First-principles data

HSE06 gives Ag2Pt5Pd in Immm a wavenumber of the lowest-lying optical phonon at the Brillouin zone centre (negative if imaginary) of 79.32 cm^-1. PBEsol gives TaZrCo4Si4 in Cmmm a wavenumber of the lowest-lying optical phonon at the Brillouin zone centre (negative if imaginary) of 103.1 cm^-1.